LaAlSi2 (space group P-3m1) by MACE-MPA-0 (machine-learned potential) → formation energy -0.53 eV/atom
cubic PdGaAl (space group F-43m, cubic) by LDA → formation energy -0.56 eV/atom
CrIn12 (space group Im-3) by SevenNet-l3i5 (machine-learned potential) (remark: not the ground state) → formation energy 0.06 eV/atom
hexagonal Ca10V6O25 (space group P-6, hexagonal) by r2SCAN → formation energy -3.09 eV/atom